DFT results

TiMoPtNi (Pmmm) by PET-OMat-S (machine-learned potential) → volume of the conventional unit cell 57.12 Å³, number of atoms in the cell 4
ZrSiO4 (P-421m) by PBE → conventional cell volume (12 atoms) 125.3 Å³